DFT results

Cu3BS4 in No. 121 / DFT (r2SCAN) / magnetic moment per atom 0.0 μ_B/atom
Ir2Tl2O7 in No. 227 / DFT (r2SCAN) / magnetic moment per atom 0.2 μ_B/atom
type-I clathrate Pd3Ba4Si20 / DFT (r2SCAN) / magnetic moment per atom 0.0 μ_B/atom
Ba2MnP2 in Ibam / r2SCAN+rVV10 / magnetic moment per atom 0.0 μ_B/atom
Mn2IrBr8 in C2/m / r2SCAN+U+rVV10 / magnetic moment per atom 0.8 μ_B/atom
GaAu in No. 221 / DFT (r2SCAN) / magnetic moment per atom 0.0 μ_B/atom
olivine NiLiPO4 / AM05 (remark: in its own antiferromagnetic order) / magnetic moment per atom 0.0 μ_B/atom
TcBi3O7 in No. 4 / DFT (r2SCAN) / magnetic moment per atom 0.2 μ_B/atom